Sc5Ge2Se2 [Cmce]; r2SCAN meta-GGA; shear modulus: 47.1 GPa; E: 118 GPa; transverse contraction ratio: 0.26; mass density: 4.93 g/cm^3; bulk modulus of elasticity: 80.9 GPa; A_U: 0.45
Te17Se12 [P1]; r²SCAN+rVV10; shear modulus: 6 GPa; E: 15 GPa
NbCr₂Y₄SbO₁₄ [C2/m, #12]; r²SCAN+U; shear modulus: 110 GPa; E: 277 GPa
MgSb₂Te₄ [P3̄m1, #164]; r²SCAN+rVV10; shear modulus: 10 GPa; E: 27 GPa
SnSr₅Te₆ [C2/m, #12]; r²SCAN+rVV10; shear modulus: 23.0 GPa; E: 57.4 GPa; transverse contraction ratio: 0.25; mass density: 5.04 g/cm^3; bulk modulus of elasticity: 37.8 GPa; A_U: 1.4
Ta4SnC2P [P-6m2]; r2SCAN meta-GGA; shear modulus: 105 GPa; E: 271 GPa; transverse contraction ratio: 0.29; mass density: 12.8 g/cm^3; bulk modulus of elasticity: 211 GPa; A_U: 0.20
SnLa₈Sb₅ [I4̄, #82]; r²SCAN+rVV10; shear modulus: 29.0 GPa; E: 74.6 GPa; transverse contraction ratio: 0.29; mass density: 6.70 g/cm^3; bulk modulus of elasticity: 58.5 GPa; A_U: 0.28
Ti₃Ge [Cmcm, #63]; r2SCAN meta-GGA; shear modulus: 58.6 GPa; E: 153 GPa; transverse contraction ratio: 0.30; mass density: 5.60 g/cm^3; bulk modulus of elasticity: 127 GPa
LaRu2Si2N [I4/mmm]; r2SCAN meta-GGA; shear modulus: 68.3 GPa; E: 182 GPa; transverse contraction ratio: 0.33; mass density: 7.10 g/cm^3; bulk modulus of elasticity: 182 GPa; A_U: 0.15
BaGa2O4 [C2]; r2SCAN meta-GGA; shear modulus: 10.0 GPa; E: 28.4 GPa; transverse contraction ratio: 0.42; mass density: 4.65 g/cm^3; bulk modulus of elasticity: 46.3 GPa; A_U: 27
PuH₂Cl [R3̄m, #166]; r²SCAN+rVV10; shear modulus: 25.0 GPa; E: 61.6 GPa; transverse contraction ratio: 0.23; mass density: 7.61 g/cm^3; bulk modulus of elasticity: 31.9 GPa; A_U: 3.8
HfZr3C3N [R3m]; r2SCAN meta-GGA; shear modulus: 186 GPa; E: 444 GPa; transverse contraction ratio: 0.19; mass density: 8.21 g/cm^3; bulk modulus of elasticity: 241 GPa; A_U: 0.00